Computed values

compound, symmetry, system, theory, remark, result
monoclinic CoIF₂, "C2/m, No. 12", -, r2SCAN+U+rVV10, -, total magnetic moment per atom 0.00 Bohr magnetons per atom
monoclinic NiGeTe, "P2₁/c, No. 14", -, r2SCAN, -, principal component of the electric field gradient at the nickel site -0.75 ×10²¹ V/m²; ηQ(Ni) 0.92; absolute value of the nuclear quadrupole coupling constant of nickel 2.94 MHz; highest zero-field quadrupole resonance frequency of the Ni nuclei 1.67 MHz; principal component of the electric field gradient at the germanium site 11.1 ×10²¹ V/m²; ηQ(Ge) 0.51
Ba3Ti2S7, Cmmm, -, r2SCAN+rVV10, -, principal component of the electric field gradient at the titanium site 2.09 ×10²¹ V/m²; ηQ(Ti) 0.30; absolute value of the nuclear quadrupole coupling constant of titanium 12.5 MHz; highest zero-field quadrupole resonance frequency of the Ti nuclei 2.66 MHz
tetragonal CoNiGa₂ intermetallic, "P4/mmm, No. 123", -, PBEsol+SOC, -, total magnetic moment per atom 0.17 Bohr magnetons per atom
rhombohedral MgNi₄Ga₃ intermetallic, "R3̄m, No. 166", -, RPA@r2SCAN, -, formation energy per atom -0.37 eV atom⁻¹
tetragonal thallium mercury tin sulfide Tl₂HgSnS₄, "I4̄2m, No. 121", -, r2SCAN+rVV10, -, theoretical minimum direct energy gap 1.22 eV; theoretical electronic band gap Eg with SOC included 0.99 eV
rhombohedral Bi₆O₈F, "R3̄, No. 148", -, r2SCAN, -, C_abs/V of a small sphere in water (400–700 nm) 3.4 μm²/μm³; C_abs/V of a small sphere in water (700–1350 nm) 12 μm²/μm³
Nb₄AlC₃(0001) [P6₃/mmc] on RbF(100) [Fm3̄m], -, -, r2SCAN+rVV10, this method failed a lab check: work of separation, work of separation 0.59 J/m²
monoclinic zinc arsenide ZnAs₂, "P2₁/c, No. 14", "(110)-oriented surface, outermost layer 2 Zn, subsurface As", r2SCAN, -, surface energy per unit area 0.45 J/m²
LiCl(100) [Fm3̄m] on InSe(0001) [P6₃/mmc], -, -, r2SCAN+rVV10, -, work of separation 0.231 J/m²; minimum interfacial distance 3.22 Å; interface dipole barrier -0.0729 eV
Ag2SnAsSe2S2, P1, 2 + 2 superlattice, MS1, doubtful: it includes the strain energy of another functional's geometry, formation energy per atom -0.11 eV atom⁻¹
hexagonal TiVGeC, "P6₃mc, No. 186", -, r2SCAN, -, ρλ figure of merit along the worst transport axis 16.2 ×10⁻¹⁶ Ω m²; transport spin polarization Pt -19 %
tetragonal rubidium sodium holmium fluoride Rb₂NaHoF₆, "I4/m, No. 87", "O at the F position, Wyck. 4e, frac. coords [0, 0, 0.26]", r2SCAN with HSE06 band edges, -, number of unpaired electrons in the +2 charge state 1; number of unpaired electrons in the 0 charge state 1; number of unpaired electrons in the -1 charge state 0.00
monoclinic Cs₃RhClF₅, "Cm, No. 8", -, LDA, doubtful, CBM effective mass 3.92 mₑ
orthorhombic magnesium cadmium sulfide MgCd₂S₃, "Cmc2₁, No. 36", -, r2SCAN, -, frequency of the strongest IR mode 242 1/cm; band strength A of the most intense IR absorption 329 km/mol; sum of IR intensities 1851 km/mol; highest infrared-active longitudinal optical mode frequency 378 1/cm
orthorhombic Ba₃Ga₅ intermetallic, "Cmcm, No. 63", -, r2SCAN, -, Ba 5d PDOS at EF (states/eV/Ba atom) 0.45; Ga 4s PDOS at EF (states/eV/Ga atom) 0.023; Ga 4p PDOS at EF (states/eV/Ga atom) 0.38
tetragonal Sc₃Ag₂In intermetallic, "P4/mmm, No. 123", -, LDA, doubtful: it includes the strain energy of another functional's geometry, formation energy per atom -0.40 eV atom⁻¹
monoclinic Sr₄PbSeI₂, "P2/m, No. 10", -, PBEsol, -, formation energy per atom -1.40 eV atom⁻¹
monoclinic lithium copper oxide Li₅CuO₄, "C2/m, No. 12", -, MACE-MPA-0 (machine-learned potential), -, compression modulus 79 GPa
Nb₃B₂(100) [P4/mbm] on TaP(101) [I4₁md], -, -, r2SCAN+rVV10, -, work of separation 4.91 J/m²; minimum interfacial distance 2.34 Å; contact potential Vc -0.782 eV
hexagonal NdCdGa intermetallic, "P6̄2m, No. 189", negative charge carriers (e⁻), r2SCAN + spin-orbit coupling, "The undoped crystal's own electrons and holes change the coefficient by 10 μV/K or more up to 10²¹ per cm³ at 300 K, up to 10²¹ at 600 K and up to 10²¹ at 900 K, and the second set's often at heavier doping and lower temperature too. Those values hang on the overlap, and on giving electrons and holes the same relaxation time. r2SCAN can close a real gap. In the DFT code and without spin-orbit coupling, HSE06 gives these bands no gap", max. power factor/τ (T = 300 K) 1.9 ×10¹⁰ W/(m K² s); max. power factor/τ (T = 600 K) 8.5 ×10¹⁰ W/(m K² s); max. power factor/τ (T = 900 K) 14 ×10¹⁰ W/(m K² s)
rhombohedral MnTi(BO₃)₂, "R3̄, No. 148", -, r2SCAN+U, -, elastic stiffness C11 342 GPa; elastic stiffness C12 111 GPa; elastic stiffness C13 90.4 GPa; elastic stiffness C33 190 GPa; elastic stiffness C44 57.4 GPa; elastic stiffness C14 20.0 GPa
AuCl, Cmme, -, TASK, -, theoretical minimum direct band gap 2.382 eV
LaN2, C2/c, -, HSE06, -, total magnetic moment per atom 0.00 Bohr magnetons per atom
hexagonal indium aluminum oxide InAlO₃, "P6₃/mmc, No. 194", "Al self-interstitial, at the allowed chemical potentials that minimize its formation energy", r2SCAN with HSE06 band edges, further charges may be stable, defect formation energy at mid-gap 3.21 eV
P63/mmc GaSe(0001) on Pnma TlAgTe(001), -, -, r2SCAN+rVV10 with HSE06 band edges, -, valence band offset Ev(GaSe) − Ev(TlAgTe) -0.906 eV; conduction band offset Ec(GaSe) − Ec(TlAgTe) 0.00878 eV
cubic lithium niobium iron silicide LiNbFeSi, "F4̄3m, No. 216", -, r2SCAN, -, minimum lithium–niobium bond distance d_min 2.51 Å; minimum lithium–silicon bond distance d_min 2.51 Å; minimum niobium–iron bond distance d_min 2.51 Å
InBF4, Pmn21, -, r2SCAN, -, per-atom electron population of the occupied F(2p) states 5.5; centre of gravity of the occupied F 2p states with respect to the top of the valence band -4.56 eV
monoclinic Sr₂Ga₂Al intermetallic, "C2/m, No. 12", -, r2SCAN, -, colour parameter L* 74; a* 2; b* 5; metric chroma C*ab 5
BaMg2Ag2In2, R-3m, -, r2SCAN, -, volume 26.1 Å³ per atom
tetragonal lanthanum zinc phosphide La₂ZnP₄, "P4̄m2, No. 115", -, r2SCAN, -, principal component of the electric field gradient at the lanthanum site -6.07 ×10²¹ V/m²; ηQ(La) 0.36; absolute value of the nuclear quadrupole coupling constant of lanthanum 30.2 MHz; highest zero-field quadrupole resonance frequency of the La nuclei 6.39 MHz; principal component of the electric field gradient at the zinc site -0.62 ×10²¹ V/m²; ηQ(Zn) 0.00
rhombohedral barium cobalt fluoride BaCoF₆, "R3̄m, No. 166", -, r2SCAN+U, -, formation energy per atom -2.80 eV atom⁻¹